First-principles data

In3PtAu2 (space group P4/mmm) by DFT-HSE06 -> mean density of states in a window of roughly ±0.2 eV centred on EF 0.263 states/eV per atom
Au2Ga5, (001)-cut slab, approximately 10 Å thick, indexed in the ordered unit cell, with Ag on the outermost Au sites by HISS -> mean density of states in a window of roughly ±0.2 eV centred on EF 0.276 states/eV per atom
Ir3Zn2 (space group R-3m) by DFT-r2SCAN -> mean density of states in a window of roughly ±0.2 eV centred on EF 0.555 states/eV per atom
CrB-type TaB, uniaxial strain ε = +1.5% along [001] by DFT-PBEsol -> mean density of states in a window of roughly ±0.2 eV centred on EF 0.205 states/eV per atom, mean Fermi speed 6.561 10⁵ m/s, ΔE vs. the undeformed cell 3.752 meV per atom, σ (uniaxial, tension positive) 7.298 GPa
CuAsS (space group P-3m1), on the lattice of CuAsSe by DFT-r2SCAN -> mean density of states in a window of roughly ±0.2 eV centred on EF 0.299 states/eV per atom
CaNiCu4 (space group P-6m2) by DFT-HSE06 -> mean density of states in a window of roughly ±0.2 eV centred on EF 0.244 states/eV per atom
TiIr6Rh (space group Fm-3m) by DFT-HSE06 (remark: doubtful) -> mean density of states in a window of roughly ±0.2 eV centred on EF 0.763 states/eV per atom
TiCu3 (space group Pmmn), uniaxial strain ε = -2% along [010] by WC -> mean density of states in a window of roughly ±0.2 eV centred on EF 0.670 states/eV per atom
TaRuCo2 (space group I4/mmm), biaxial ε∥ = -0.8%, (001) plane by mBEEF -> mean density of states in a window of roughly ±0.2 eV centred on EF 0.682 states/eV per atom, mean Fermi speed 3.477 10⁵ m/s
HfTa3C2N2 (space group P3m1) by SCAN -> mean density of states in a window of roughly ±0.2 eV centred on EF 0.369 states/eV per atom
Ta2GaC (space group R-3m) by DFT-PBEsol -> mean density of states in a window of roughly ±0.2 eV centred on EF 0.455 states/eV per atom, mean Fermi speed 5.039 10⁵ m/s, shear modulus (VRH average) 74.71 GPa, Young's modulus (Voigt–Reuss–Hill average) 199.0 GPa, polarization-averaged intraband plasma energy 5.209 eV, intraband plasma frequency ωp (E ∥ ab) 5.300 eV
NbHf2Se2Te4 (space group P3m1) by PBEsol+SOC -> mean density of states in a window of roughly ±0.2 eV centred on EF 0.644 states/eV per atom
In4NAs3 (space group P3m1) by r²SCAN+rVV10 -> mean density of states in a window of roughly ±0.2 eV centred on EF 0.076 states/eV per atom
L12 CrPt3 (space group Pm-3m), -3% biaxial strain in the (110) plane by BEEF-vdW -> mean density of states in a window of roughly ±0.2 eV centred on EF 1.077 states/eV per atom, mean Fermi speed 3.350 10⁵ m/s, DOS spin polarization near EF 56.36 %, largest on-site spin moment 2.695 Bohr magnetons [expt.: unstrained CrPt3 (Pm-3m): ordered moment = 2.22 μB (for Cr, 300 K, ordered alloy)]
ZrRhPdAg (space group Pmmm), on the lattice of ZrRhPdCu by r²SCAN+SOC -> mean density of states in a window of roughly ±0.2 eV centred on EF 0.192 states/eV per atom
MoPdNi2Ge2 (space group P4mm), uniaxial strain ε = -0.5% along [001] by DFT-HSE06 -> mean density of states in a window of roughly ±0.2 eV centred on EF 0.493 states/eV per atom, ΔE vs. the undeformed cell 0.196 meV per atom, σ (uniaxial, tension positive) -0.973 GPa
ε-Ti2N (space group P42/mnm), -0.75% uniaxial strain along [110] by WC -> mean density of states in a window of roughly ±0.2 eV centred on EF 0.491 states/eV per atom
Sc2Au3In2 (space group R-3m), at the lattice parameters of Sc2Rh3In2 by DFT-HSE06 -> mean density of states in a window of roughly ±0.2 eV centred on EF 0.449 states/eV per atom
W2Co3Al (space group Cmmm), at the lattice parameters of Ti2Co3Al by DFT-r2SCAN -> mean density of states in a window of roughly ±0.2 eV centred on EF 0.310 states/eV per atom, DOS spin polarization near EF 25.62 %, largest on-site spin moment 1.623 Bohr magnetons
FeCuSe3 (space group R-3) by rev-vdW-DF2 -> mean density of states in a window of roughly ±0.2 eV centred on EF 0.899 states/eV per atom, largest on-site spin moment 0.803 Bohr magnetons
NbW2Mo5 (space group I4/mmm) by MS-PBEl -> mean density of states in a window of roughly ±0.2 eV centred on EF 0.523 states/eV per atom
TiSnTaSe6 (space group P3m1), +2% biaxial strain in (10-10), no Poisson relaxation by rVV10 -> mean density of states in a window of roughly ±0.2 eV centred on EF 0.399 states/eV per atom, ΔE vs. the undeformed cell 5.169 meV per atom, average in-plane stress (tensile positive) 1.588 GPa
Mn7Al2 (space group P-3m1) by HSE03 -> mean density of states in a window of roughly ±0.2 eV centred on EF 0.430 states/eV per atom, DOS spin polarization near EF -45.31 %, largest on-site spin moment 4.378 Bohr magnetons
Sc6RuGa2 (space group P-62m), (10-10) slab, 19.8 Å slab by DFT (LDA) -> mean density of states in a window of roughly ±0.2 eV centred on EF 1.323 states/eV per atom